BeCdO2 (space group P3m1) by DFT-PBE => cell volume (12 atoms) 137.5 Å³, volume per atom 11.46 Å³
Ag3InGeO5 (space group Cm) by DFT-r2SCAN => cell volume (40 atoms) 535.6 Å³, volume per atom 13.39 Å³